r²SCAN+rVV10 with HSE06 band edges predicts that the lanthanum vacancy in alpha-lanthanum sulfide (Wyckoff 4c, x = 0.14, y = 0.25, z = 0.2, in the chemical potential limit that most favors the defect) (remark: further charges may be stable) has a formation energy ΔEf with the Fermi level at the center of the bandgap of 3.12 eV.